Computed values

## Rb2CsTeF (No. 123)
DFT-PBEsol results
remark: without LO-TO splitting
highest Γ-point phonon frequency: 197 cm-1

## AlCaCl5 (No. 15)
r2SCAN+rVV10 results
ΔHf: -2.21 eV per atom